Calculated properties

## CsCrUO6 (space group P21/c)
r²SCAN+U results
average Bader volume per Cs atom: 36.4 Å³
average Bader volume per Cr atom: 7.1 Å³
average Bader volume per U atom: 14.2 Å³
average Bader volume per O atom: 16.2 Å³

## Y2Rh3Al9 (space group C2/c, no. 15)
DFT (r2SCAN) results
average Bader volume per Y atom: 15.4 Å³
average Bader volume per Rh atom: 34.1 Å³
average Bader volume per Al atom: 11.0 Å³

## Hg3BeSe4 (space group I-42m, no. 121)
r²SCAN+rVV10 results
average Bader volume per Hg atom: 26.2 Å³
average Bader volume per Be atom: 2.4 Å³
average Bader volume per Se atom: 30.4 Å³

## C9H3Cl3N4O5 (space group P2_1, no. 4)
r²SCAN+rVV10 results
average Bader volume per C atom: 8.8 Å³
average Bader volume per H atom: 5.3 Å³
average Bader volume per O atom: 15.8 Å³
average Bader volume per N atom: 11.1 Å³
average Bader volume per Cl atom: 27.2 Å³

## Mg4Pt3Au (space group R-3m, no. 166)
DFT (r2SCAN) results
average Bader volume per Mg atom: 5.2 Å³
average Bader volume per Pt atom: 27.0 Å³
average Bader volume per Au atom: 26.0 Å³

## BaInGa2Sn (space group Imm2)
DFT (r2SCAN) results
average Bader volume per Ba atom: 28.5 Å³
average Bader volume per In atom: 26.6 Å³
average Bader volume per Ga atom: 23.8 Å³
average Bader volume per Sn atom: 32.2 Å³

## LiLuCl4 (space group P2/c, no. 13)
r²SCAN+rVV10 results
average Bader volume per Li atom: 3.8 Å³
average Bader volume per Lu atom: 13.3 Å³
average Bader volume per Cl atom: 30.5 Å³

## PbCd2MnCl8 (space group P2/m)
r²SCAN+U+rVV10 results
average Bader volume per Pb atom: 23.6 Å³
average Bader volume per Cd atom: 16.2 Å³
average Bader volume per Mn atom: 11.5 Å³
average Bader volume per Cl atom: 29.6 Å³

## WCrB (space group Pnma, no. 62)
DFT (r2SCAN) results
average Bader volume per W atom: 13.6 Å³
average Bader volume per Cr atom: 9.1 Å³
average Bader volume per B atom: 9.3 Å³

## SrRhSb (space group Pnma)
DFT (r2SCAN) results
average Bader volume per Sr atom: 18.5 Å³
average Bader volume per Rh atom: 24.5 Å³
average Bader volume per Sb atom: 28.0 Å³

## Tl2Cu2HfS4 (space group C2/m, no. 12)
DFT (r2SCAN) results
average Bader volume per Tl atom: 28.3 Å³
average Bader volume per Cu atom: 12.1 Å³
average Bader volume per Hf atom: 12.3 Å³
average Bader volume per S atom: 24.2 Å³

## C2H6Br3InSe (space group Pnma, no. 62)
r²SCAN+rVV10 results
average Bader volume per In atom: 18.9 Å³
average Bader volume per C atom: 11.2 Å³
average Bader volume per H atom: 6.2 Å³
average Bader volume per Se atom: 25.7 Å³
average Bader volume per Br atom: 39.1 Å³

## LuTa3O9 (space group P2_1/m, no. 11)
DFT (r2SCAN) results
average Bader volume per Lu atom: 11.8 Å³
average Bader volume per Ta atom: 9.1 Å³
average Bader volume per O atom: 13.2 Å³

## ErGa6 (space group P4/nbm, no. 125)
DFT (r2SCAN) results
average Bader volume per Er atom: 17.2 Å³
average Bader volume per Ga atom: 18.8 Å³

## Fe6Rh5Ir (space group Immm, no. 71)
DFT (r2SCAN) results
average Bader volume per Fe atom: 10.1 Å³
average Bader volume per Rh atom: 16.4 Å³
average Bader volume per Ir atom: 18.6 Å³

## Mg6Rh5Bi (space group Immm, no. 71)
DFT (r2SCAN) results
average Bader volume per Mg atom: 5.4 Å³
average Bader volume per Rh atom: 26.3 Å³
average Bader volume per Bi atom: 28.5 Å³